r2SCAN+rVV10 run on hexagonal lanthanum ruthenium chloride (La2Ru2Cl) (P-6m2, #187) finished: volumetric mass density = 6.57 g/cm^3, energy above the lowest-energy combination of other phases = 49 meV per atom, atomization energy per atom = 5.52 eV/atom, density of states at the Fermi energy = 0.52 per eV per atom
PBEsol run on B1 MgS, at 10 GPa finished: electron effective mass m* = 0.35 mₑ